DFT results

Q: What does r²SCAN+U give for BaMo₂(PO₄)₃ (R3̄c)?
A: The site moments (Mo) is 1.47 μB.

Task: estimate the r²SCAN+U result for Na₂V(SO₄)F₃ (P1̄).
Answer: formation energy -2.5 eV per atom

Task: estimate the r2SCAN result for Ca₃Ag₄Ge₄ (calcium silver germanide) (Immm).
Answer: elastic constant (C44) 40.3 GPa, elastic constant (C55) 32.6 GPa and elastic constant (C66) 44.3 GPa

Q: What does r²SCAN with HSE06 band edges give for a fluorine dopant on an oxygen site (F_{O}) in Pb(OH)I (Pnma) (host decomposition products as atomic reservoirs)?
A: The formation energy with Fermi level in mid gap is 1.66 eV.

Q: What does r2SCAN give for MnFe2Co3 (P4/mmm)?
A: The mean phonon frequency (Mn) is 237 cm-1, the mean phonon frequency (Fe) is 241 cm-1 and the mean phonon frequency (Co) is 232 cm-1.

Q: What does HSE06 give for WMoSi₄ (tungsten molybdenum silicide) (P4/mmm)?
A: The volume is 13 Å³ per atom.

Task: estimate the r²SCAN+SOC result for YFe₂GeSi (I4mm) (remark: doubtful: the cells may be in different spin or electronic states, so their differences needn't come from the stated change).
Answer: largest spin moment on one atom 0.899 μB and largest orbital moment on one atom, in size 0.015 μB

Q: What does HSE06 give for AgCoScF₆ (silver cobalt scandium fluoride) (P3̄1c)?
A: The theoretical least direct gap is 4.75 eV.

Task: estimate the r2SCAN result for Ti₃GeC (Cmcm).
Answer: mean interband ε2 from 800 to 2500 nm 22

Task: estimate the PBEsol result for Ti₂CoRuPt₂Al₂ (C222).
Answer: net magnetic moment 0.1 μB per atom

Task: estimate the r2SCAN result for Sc4NiZn3 (P4/mmm).
Answer: absorption of a small sphere in water (400 to 700 nm) 18 μm²/μm³ and absorption of a small sphere in water (700 to 1350 nm) 9.4 μm²/μm³

Q: What does r2SCAN give for Y₃AlN (yttrium aluminum nitride) (Pm3̄m)?
A: The resistivity rise at 300 K is 0.38 % per K, the resistivity at 77 K is 3.4 μΩ cm, the resistivity of 8nm wire along best of three axes at 300 K is 58 μΩ cm, the current weighted mean free path at 300 K is 9.2 nm, the Drude lifetime at 300 K is 19 fs and the electronic thermal conductivity by Wiedemann Franz at 300 K is 29 W/(m K).

Q: What does r2SCAN give for LaCu₂Zn₅ intermetallic (Immm)?
A: The field gradient Vzz (La) is -10.3 ×10²¹ V/m², the field gradient's asymmetry (La) is 0.97, the quadrupole coupling size (La) is 51.4 MHz, the highest NQR line (La) is 9.91 MHz, the field gradient Vzz (Cu) is -0.85 ×10²¹ V/m² and the field gradient's asymmetry (Cu) is 0.28.

Task: estimate the r2SCAN result for SrAg₉Zn₃ intermetallic (C2/m).
Answer: resistivity times mean free path along worst axis 13.8 ×10⁻¹⁶ Ω m²

Task: estimate the r²SCAN with HSE06 band edges result for a phosphorus dopant on a sulfur site (P_{S}) in PbFCl-type NdSF.
Answer: unpaired electrons (charge +3) 0.00, unpaired electrons (charge +1) 0.00, unpaired electrons (charge 0) 1 and unpaired electrons (charge -1) 0.00

Task: estimate the r2SCAN result for ZnRuSbO₆ (P4₂nm).
Answer: mean on site force constant (Zn) 146 N/m, mean on site force constant (Ru) 546 N/m, mean on site force constant (Sb) 497 N/m and mean on site force constant (O) 226 N/m